DFT results

Crystal	Space group	Method	Result
AuNa5Se12	P2_1, monoclinic	r²SCAN+rVV10	nearest neighbours (Se–Se) 2.36 Å; nearest neighbours (Au–Se) 2.51 Å; nearest neighbours (Na–Se) 2.82 Å
Cr4FeNiS8	F-43m, cubic	r²SCAN	nearest neighbours (Ni–S) 2.26 Å; nearest neighbours (Fe–S) 2.27 Å; nearest neighbours (Cr–S) 2.39 Å
ZnGdPO	R-3m, rhombohedral	r²SCAN	nearest neighbours (Gd–O) 2.29 Å; nearest neighbours (Zn–P) 2.37 Å
Ni2YbP2	I4/mmm, tetragonal	r²SCAN	nearest neighbours (Ni–P) 2.26 Å; nearest neighbours (Yb–P) 2.94 Å